Computed values

crystal & space group & method & result \\
\hline
Sr2InSbO6 & Fm-3m & r²SCAN & electron effective mass for density of states calculations 0.24 m0; conduction-band effective DOS at room temperature 3e+18 cm^-3; ΔE to next CB 3.55 eV; effective mass (holes) 2.0 m0; DOS effective mass m*_DOS (holes) 5.7 m0; Nv at room temperature 3.4e+20 cm^-3 \\
Fr2AgPuBr6 & Fm-3m & r2SCAN+rVV10 & electron effective mass for density of states calculations 8.1 m0; conduction-band effective DOS at room temperature 5.8e+20 cm^-3; energy separation to the next conduction band of the same spin 0.00 eV; energy separation to the opposite-spin conduction band minimum 1.64 eV; DOS effective mass m*_DOS (holes) 22 m0; Nv at room temperature 2.6e+21 cm^-3 \\
LiNiPtO4 & Imma & r2SCAN+U & electron effective mass for density of states calculations 3.1 m0; conduction-band effective DOS at room temperature 1.4e+20 cm^-3; energy separation to the next conduction band of the same spin 0.00 eV; effective mass (holes) 1.9 m0; DOS effective mass m*_DOS (holes) 2.0 m0; Nv at room temperature 7.1e+19 cm^-3 \\
Cs3Ho2Br9 & R-3c & r2SCAN+rVV10 & electron effective mass for density of states calculations 3.8 m0; conduction-band effective DOS at room temperature 1.9e+20 cm^-3; ΔE to next CB 0.00 eV; effective mass (holes) 2.0 m0; DOS effective mass m*_DOS (holes) 1.7 m0; Nv at room temperature 5.5e+19 cm^-3 \\
CsIF2 & P63/mmc & r²SCAN & electron effective mass for density of states calculations 0.98 m0; conduction-band effective DOS at room temperature 2.5e+19 cm^-3; ΔE to next CB 0.54 eV; effective mass (holes) 4.5 m0; DOS effective mass m*_DOS (holes) 7.6 m0; Nv at room temperature 5.3e+20 cm^-3 \\
Cs2Li2PuO4 & C2/m & r²SCAN & electron effective mass for density of states calculations 15 m0; conduction-band effective DOS at room temperature 1.4e+21 cm^-3; energy separation to the next conduction band of the same spin 0.00 eV; effective mass (holes) 42 m0; DOS effective mass m*_DOS (holes) 20 m0; Nv at room temperature 2.3e+21 cm^-3 \\
Ba2MgGa2As4 & C2/m & r2SCAN+rVV10 & electron effective mass for density of states calculations 0.75 m0; conduction-band effective DOS at room temperature 1.6e+19 cm^-3; ΔE to next CB 0.60 eV; effective mass (holes) 0.59 m0; DOS effective mass m*_DOS (holes) 2.5 m0; Nv at room temperature 1e+20 cm^-3 \\
Co2Nb2O7 & C2/m & r2SCAN+U & electron effective mass for density of states calculations 3.8 m0; conduction-band effective DOS at room temperature 1.8e+20 cm^-3; energy separation to the next conduction band of the same spin 0.06 eV; effective mass (holes) 6.8 m0; DOS effective mass m*_DOS (holes) 7.4 m0; Nv at room temperature 5.1e+20 cm^-3 \\